Compound  Symmetry  Method  Remark  Result
scheelite-type barium tungstate  -  GGA-PBEsol  -  volume of the unit cell 397.5 Å³; number of formula units Z 4
Cs₇LiPt₄Br₈Cl₁₆  Cm, #8  HSEsol  -  unit cell volume 2210 Å³; number of formula units Z 2
Pb₂SrZr₃O₉  P4/mmm, #123  SevenNet-l3i5 (machine-learned potential)  -  unit cell volume 223.2 Å³; number of atoms in the cell 15; volume per atom 14.88 Å³
MgAg₂In₂  P3̄m1, #164  r²SCAN  -  unit cell volume 106.4 Å³; number of formula units Z 1
PbGe  I4̄m2, #119  MACE-MPA-0 (machine-learned potential)  -  unit cell volume (Z = 2) 104.9 Å³
Nb₂CIn MAX phase  -  GGA-PBEsol  -  volume of the conventional unit cell 123.9 Å³; number of formula units Z 2
Ga₅AlN₆  Pmm2, #25  GGA-PBEsol  -  cell volume 134.7 Å³; number of formula units Z 1; volume per atom 11.22 Å³
MnPb3Se2Te2  Pm  r²SCAN  not the ground state  volume of the unit cell (Z = 1) 253.0 Å³
Al4Sb3As  P-43m  revTPSS  -  conventional cell volume 222.1 Å³; number of atoms in the cell 8
PdCN₂  P6₃/mmc, #194  MS1  -  cell volume V 90.89 Å³; number of formula units Z 2
TiNbSb  Pnma, #62  GGA-PBEsol  -  unit cell volume (Z = 4) 224.4 Å³; volume per atom 18.70 Å³
C28H22N8O6  P-1  r2SCAN+rVV10  -  conventional cell volume (Z = 1) 601.0 Å³
Ba₄ZrAgO₈  Cmmm, #65  GGA-PBEsol  -  cell volume V 451.3 Å³; number of atoms in the cell 28; volume per atom 16.12 Å³
LaTaCuSi  C2/m, #12  r²SCAN  -  volume of the conventional unit cell 1979 Å³; number of atoms in the cell 96
NaCuHgSnSSe₃  P1, #1  r²SCAN  -  volume of the conventional unit cell 211.8 Å³; number of atoms in the cell 8; volume per atom 26.47 Å³
RuNi  P4/mmm, #123  LDA  -  cell volume V (2 atoms) 23.27 Å³
SrGeSe₂  Cm, #8  r²SCAN  -  conventional cell volume (Z = 2) 229.9 Å³
HgSO4  Pmn21  r²SCAN  -  unit-cell volume 154.1 Å³; number of atoms in the cell 12
Ag2Al2S3Te  C2  HSE  -  volume of the conventional unit cell 375.6 Å³; number of atoms in the cell 16
W₂Co₂CS  Pmn2₁, #31  GGA-PBE  -  cell volume V 138.8 Å³; number of atoms in the cell 12
TiGaO₃  R3̄, #148  GGA-PBEsol  -  unit cell volume (hexagonal axes, Z = 6) 302.9 Å³; volume per atom 10.10 Å³
Co5Au  Cmmm  MACE-MPA-0 (machine-learned potential)  -  unit cell volume (12 atoms) 146.0 Å³; volume per atom 12.16 Å³
Al₂AsP  P4̄m2, #115  LDA  -  unit cell volume 85.56 Å³; number of formula units Z 1; volume per atom 21.39 Å³
Rh₂O₂F₃  C2/c, #15  r²SCAN  -  cell volume 307.2 Å³; number of atoms in the cell 28
NpOAt  P4/nmm, #129  r2SCAN+rVV10  -  volume of the unit cell (Z = 2) 156.8 Å³; volume per atom 26.13 Å³
PbH4  Cmcm  LDA  -  cell volume (20 atoms) 211.6 Å³
LiNbWO₆  P3, #143  r²SCAN  -  volume of the unit cell 97.92 Å³; number of formula units Z 1
C₂H₆Cl₂SO  P2₁, #4  HSE06+D3  -  cell volume (24 atoms) 322.9 Å³
tin dioxide (SnO₂)  I4̄2d, #122  SevenNet-0 (machine-learned potential)  -  unit cell volume (Z = 4) 272.1 Å³; volume per atom 22.67 Å³
Hf3Ir2CuAl3  P-62m  r²SCAN  -  unit-cell volume (9 atoms) 150.0 Å³
ordered GaP₀.₅Sb₀.₅  C2/m, #12  PET-OMAD-S (machine-learned potential)  doubtful  unit cell volume (8 atoms) 158.1 Å³
ScZrNi2  Fm-3m  SevenNet-l3i5 (machine-learned potential)  -  cell volume 262.7 Å³; number of formula units Z 4